First-principles data

Calculations on a nitrogen atom occupying an oxygen lattice site in ErBi2O4Cl [P4/mmm] (at the chemical potential limit most favorable to the defect) with r2SCAN with HSE06 band edges yield an E_form at the VBM (q = +3) of 0.42 eV, an E_form at the VBM (q = +2) of 1.24 eV, an E_form at the VBM (q = 0) of 3.50 eV and an E_form at the VBM (q = -1) of 4.92 eV.
Calculations on YAg3 [Pmmn] with r2SCAN yield a hyperbolic window width of 0.00 eV and an average interband contribution to Im(ε) in the 800–2500 nm range of 38.
Calculations on the oxygen self-interstitial in bismuth orthoarsenate [P21/c] with r2SCAN with HSE06 band edges (remark: further charges may be stable) yield a zero-phonon transition energy for hole capture by the q = -1 defect of 2.41 eV and a Franck–Condon shift for hole capture at charge -1 of 2.18 eV.
With r2SCAN+U, with Nd³⁺ and U = 5 eV, we obtain for Nd3N2S [P-3m1] (U: 5, valence: 3) a top of the occupied 4f states (r2SCAN+U) of -5.3 eV and an energy position of the first unoccupied 4f state from r²SCAN+U of 1.7 eV.